DFT results

crystal, space group, theory, result
tetragonal CuAgRbBr4, P42/mmc, MACE-MPA-0 (machine-learned potential), unit cell volume 507.1 Å³; number of atoms in the cell 14; volume per atom 36.22 Å³
orthorhombic GaBaSbO, Pmn21, r2SCAN, unit cell volume (Z = 2) 208.4 Å³; volume per atom 26.05 Å³
CaZnSi, P-6m2, PBEsol, unit cell volume 62.38 Å³; number of formula units Z 1
Ag2BeSiSe4, I-4, r2SCAN, unit cell volume 357.4 Å³; number of atoms in the cell 16; volume per atom 22.34 Å³